Simulation summary

| formula | symmetry | method | remark | result |
|---|---|---|---|---|
| TiNbC2 | P4/mmm | GGA-PBE | - | conventional cell volume (Z = 1) 43.05 Å³ |
| B2O3 | C2 | r²SCAN | - | conventional cell volume (Z = 8) 532.8 Å³; volume per atom 13.32 Å³ |
| LiCaAs | P4/nmm, #129 | GGA-PBEsol | - | conventional cell volume 121.3 Å³; number of formula units Z 2; volume per atom 20.22 Å³ |
| HgInGaSe₄ | Aem2, #39 | GGA-PBEsol | - | conventional cell volume (28 atoms) 742.3 Å³; volume per atom 26.51 Å³ |
| lead telluride | P6₃/mmc, #194 | r²SCAN | - | conventional cell volume (4 atoms) 141.7 Å³; volume per atom 35.42 Å³ |
| FeRuSi2 | Fm-3m | r²SCAN | - | conventional cell volume 182.2 Å³; number of atoms in the cell 16 |
| AlB2P3 | P-6m2 | PBE+D3(BJ) | - | conventional cell volume 184.3 Å³; number of atoms in the cell 12 |
| KMo₃Se₃ | P6₃/m, #176 | r2SCAN+rVV10 | - | conventional cell volume 317.0 Å³; number of formula units Z 2 |
| Pt2AuIn | P4/mmm | r²SCAN | - | conventional cell volume 67.01 Å³; number of formula units Z 1 |
| Al₄S₄TeSe | Cm, #8 | PET-MAD-S 1.6+D3(BJ) (machine-learned potential) | - | conventional cell volume 446.6 Å³; number of atoms in the cell 20 |
| Ca₄P₆N₁₂Se | I4̄3m, #217 | r²SCAN | - | conventional cell volume (Z = 2) 658.7 Å³ |
| Ba2HfO4 | I4/mmm | HSE | doubtful: two programs disagree under PBEsol | conventional cell volume (Z = 2) 231.2 Å³ |